Computed values

MgGaAlTe2Se2 (C2) was studied in r²SCAN+rVV10, where its K/μ equals 1.89, its longitudinal acoustic velocity equals 3.74 km/s, its transverse acoustic velocity equals 2.08 km/s, its mean sound velocity v_m equals 2.32 km/s, its Debye temperature equals 226 K and its κ_L,min equals 0.47 W/m-K.
Within r²SCAN, BaMg7Zn5 (#44) (remark: metallic, and in good metals electrons carry most of the heat) is found to have a K/μ of 1.42, a longitudinal acoustic velocity of 4.78 km/s, a transverse acoustic velocity of 2.88 km/s, a mean sound velocity v_m of 3.19 km/s, a Debye temperature of 347 K and a κ_L,min of 0.78 W/m-K.
Within r²SCAN, Mo3Zn3N (Fd-3m) (remark: metallic, and in good metals electrons carry most of the heat) is found to have a K/μ of 1.88, a longitudinal acoustic velocity of 6.55 km/s, a transverse acoustic velocity of 3.65 km/s, a mean sound velocity v_m of 4.07 km/s, a Debye temperature of 519 K and a κ_L,min of 1.4 W/m-K.
Y6Bi2Sb3Te (#12) was studied in r²SCAN+rVV10 (remark: metallic, and in good metals electrons carry most of the heat), where its K/μ equals 1.59, its longitudinal acoustic velocity equals 4.22 km/s, its transverse acoustic velocity equals 2.47 km/s, its mean sound velocity v_m equals 2.74 km/s, its Debye temperature equals 262 K and its κ_L,min equals 0.53 W/m-K.
Sr2CaSnSe4 (#10) was studied in r²SCAN+rVV10, where its K/μ equals 1.66, its longitudinal acoustic velocity equals 4.39 km/s, its transverse acoustic velocity equals 2.54 km/s, its mean sound velocity v_m equals 2.82 km/s, its Debye temperature equals 274 K and its κ_L,min equals 0.56 W/m-K.
Within r²SCAN, Li2CeP2 (#164) is found to have a K/μ of 1.54, a longitudinal acoustic velocity of 5.46 km/s, a transverse acoustic velocity of 3.22 km/s, a mean sound velocity v_m of 3.57 km/s, a Debye temperature of 392 K and a κ_L,min of 0.90 W/m-K.
La4CoCu2 (C2/m) was studied in r²SCAN (remark: metallic, and in good metals electrons carry most of the heat), where its K/μ equals 4.03, its longitudinal acoustic velocity equals 2.86 km/s, its transverse acoustic velocity equals 1.24 km/s, its mean sound velocity v_m equals 1.40 km/s, its Debye temperature equals 138 K and its κ_L,min equals 0.33 W/m-K.
Within r²SCAN, C14 Laves phase TiFe2 (remark: metallic, and in good metals electrons carry most of the heat) is found to have a K/μ of 1.68, a longitudinal acoustic velocity of 6.28 km/s, a transverse acoustic velocity of 3.62 km/s, a mean sound velocity v_m of 4.01 km/s, a Debye temperature of 505 K and a κ_L,min of 1.3 W/m-K.
HfNb3Fe8 (#156) was studied in r²SCAN (remark: metallic, and in good metals electrons carry most of the heat), where its K/μ equals 1.80, its longitudinal acoustic velocity equals 5.69 km/s, its transverse acoustic velocity equals 3.21 km/s, its mean sound velocity v_m equals 3.57 km/s, its Debye temperature equals 442 K and its κ_L,min equals 1.2 W/m-K.
La3IrBr3 (I4132) was studied in r²SCAN+rVV10, where its K/μ equals 4.00, its longitudinal acoustic velocity equals 2.63 km/s, its transverse acoustic velocity equals 1.14 km/s, its mean sound velocity v_m equals 1.29 km/s, its Debye temperature equals 121 K and its κ_L,min equals 0.27 W/m-K.
Pd2Te3 (#167) was studied in r²SCAN+rVV10 (remark: metallic, and in good metals electrons carry most of the heat), where its K/μ equals 4.79, its longitudinal acoustic velocity equals 3.65 km/s, its transverse acoustic velocity equals 1.47 km/s, its mean sound velocity v_m equals 1.67 km/s, its Debye temperature equals 171 K and its κ_L,min equals 0.43 W/m-K.
Within r²SCAN, SrMgSn (#186) (remark: metallic, and in good metals electrons carry most of the heat) is found to have a K/μ of 1.25, a longitudinal acoustic velocity of 4.17 km/s, a transverse acoustic velocity of 2.59 km/s, a mean sound velocity v_m of 2.86 km/s, a Debye temperature of 274 K and a κ_L,min of 0.54 W/m-K.